{"formula": "NaBeP", "sg": "P4/nmm", "xc": "HSEsol", "theoretical band gap [eV]": 2.16}
{"formula": "osbornite (TiN)", "xc": "GGA-PBE", "electronic density of states near the Fermi level (within about 0.2 eV) [states/eV per atom]": 0.407, "average Fermi velocity [10⁵ m/s]": 7.265}
{"formula": "fluorite-type SrF2", "case": "at 5 GPa", "xc": "SCAN", "remark": "doubtful", "hole effective mass mh* harmonically averaged over directions [m_e]": 2.138}
{"formula": "spinel MgRh2O4", "sg": "Fd-3m", "xc": "r²SCAN", "enthalpy of formation [eV per atom]": -1.50}
{"formula": "Ca3SbCl3", "sg": "Pm-3m", "xc": "GGA-PBEsol", "low-frequency dielectric constant": 19.1}
{"formula": "ThRb2Cl6", "sg": "P-3m1", "xc": "r2SCAN+rVV10", "enthalpy of formation [eV per atom]": -2.50}
{"formula": "AgPt", "sg": "R-3m", "case": "on the lattice of PtCu", "xc": "r²SCAN", "lowest optical phonon frequency at Γ (imaginary shown as negative) [cm-1]": 131.2}
{"formula": "NaMn2CrO6", "sg": "C2/c", "xc": "PBE+U", "volume per atom [Å^3/atom]": 12.8}